DFT results

crystal & space group & case & functional & result \\
\hline
Sc₅PtIn₄ & P4/mmm & - & r2SCAN meta-GGA & shear modulus 36.5 GPa; Young's modulus (Y) 94.9 GPa; negative ratio of transverse to axial strain 0.30; mass per unit volume 6.79 g/cm^3; bulk modulus B 78.6 GPa; universal elastic anisotropy index 1.5 \\
Li₂Ag₂TiS₄ & I4̄2m & at 300 K & r2SCAN meta-GGA & phonon frequency below which 50% of the heat is carried for a grain size of 100 nm 33 cm⁻¹; phonon frequency below which 90% of the heat is carried for a grain size of 100 nm 124 cm⁻¹ \\